r2SCAN+rVV10 gives a-SiCN:H (29 at.% Si, 32 at.% C, 26 at.% N and 13 at.% H, 2.337 g/cm3) (remark: a learned potential made the glass) a S_vib at T = 300 K of 1.125 k_B per atom and a zero-point energy per atom of 140 meV atom⁻¹.